| crystal | symmetry | case | method | remark | result | expt. |
|---|---|---|---|---|---|---|
| La$_{2}$Cu$_{3}$Ga | Fmmm, no. 69 | (001)-oriented surface, terminated by 2 La, with CuGa beneath | DFT (r2SCAN) | - | work function 2.6 eV | - |
| FeNi$_{6}$Cu | P4/mmm, no. 123 | - | DFT (r2SCAN) | - | on-site magnetic moment m_Fe 3.12 μ_B | - |
| Nb$_{3}$V$_{2}$N$_{6}$ | P6$_{3}$/mcm, no. 193 | - | DFT (r2SCAN) | - | theoretical density 6.82 g/cm^3; decomposition energy (negative if stable) 76 meV per atom; atomization energy per atom 6.41 eV/atom; DOS at the Fermi level 0.28 per eV per atom | - |
| ordered Ba$_{0.5}$Sr$_{0.5}$AlGe | P$\bar{3}$m1, no. 164 | - | DFT (r2SCAN) | - | maximum phonon energy 44 meV | - |
| ZrSnO4 | P21/c | - | DFT (r2SCAN) | - | theoretical density 6.043 g/cm^3; average nearest-neighbor distance 2.070 angstrom; a-axis length 5.817 angstrom; b-axis lattice constant 4.816 angstrom; c 5.794 angstrom; cell angle beta (conventional cell) 112.0 degrees | - |
| β-Si$_{3}$N$_{4}$ | - | Ag in an interstitial position, at the allowed chemical potentials that minimize its formation energy | r2SCAN with HSE06 band edges | - | energy of formation for net charge +1 with the electron chemical potential at the VBM 0.27 eV; energy of formation for net charge 0 with the electron chemical potential at the VBM 4.72 eV; energy of formation for net charge -1 with the electron chemical potential at the VBM 9.37 eV; energy of formation for net charge -2 with the electron chemical potential at the VBM 15.48 eV; energy of formation for net charge -3 with the electron chemical potential at the VBM 21.31 eV | - |
| LiAlCr4S8 | F-43m | - | r2SCAN + SOC | - | magnetic anisotropy constant K -0.050 MJ/m³; magnetocrystalline anisotropy energy -0.019 meV per magnetic atom | - |
| Sc$_{4}$NiPt$_{2}$Zn | R$\bar{3}$m, no. 166 | - | DFT (r2SCAN) | - | free-carrier plasma frequency 4.87 eV; rms Fermi velocity ⟨v_F²⟩^(1/2) 4.87 ×10⁵ m/s; resistivity–mean free path product (ρλ) 10.7 ×10⁻¹⁶ Ω m²; smallest principal plasma frequency 4.69 eV; Drude plasma energy (maximum over directions) 4.96 eV; ρλ along the most favorable axis 10.4 ×10⁻¹⁶ Ω m² | - |
| ordered AgInTe$_{1.5}$S$_{0.5}$ | C2, no. 5 | - | r2SCAN+rVV10 | - | theoretical density 5.79 g/cm^3; decomposition energy (negative if stable) 22 meV per atom; atomization energy per atom 3.15 eV/atom | - |
| HgNiOsO$_{6}$ | P312, no. 149 | - | hybrid DFT (HSE06) | - | largest sphere-integrated Ni moment magnitude 1.64 μ_B | - |
| SrSO$_{4}$ | Cmcm, no. 63 | - | DFT (r2SCAN) | - | shear modulus of elasticity 24 GPa; modulus of elasticity 64 GPa | SrSO4 (celestite, Pnma): shear modulus 21.4 GPa (isotropic polycrystal average) |
| phenakite-type Li$_{2}$MoO$_{4}$ | - | - | revPBE | - | calculated smallest direct gap 4.40 eV | - |
| Ru$_{4}$Au$_{5}$ | I4/mmm, no. 139 | - | DFT (PBEsol) | - | average volume per atom 15 Å^3/atom | - |
| Cd$_{2}$AsCl$_{2}$ | P2$_{1}$/c, no. 14 | H in an interstitial position | hybrid DFT (HSE06) | - | E(+1/−1) - E$_{VBM}$ 0.92 eV; E$_{CBM}$ - E(+1/−1) 0.99 eV | - |
| BeS | P$\bar{3}$m1, no. 164 | (0001) in-plane biaxial strain of -1% | SevenNet-0+D3(BJ) (machine-learned potential) | without LO-TO splitting | highest optical phonon frequency at Γ 567 cm^-1 | - |
| RhIr2Sn4 | R-3m | - | DFT (r2SCAN) | - | principal component of the electric field gradient at the rhodium site -10.5 ×10²¹ V/m²; quadrupole asymmetry parameter for rhodium 0.00 | - |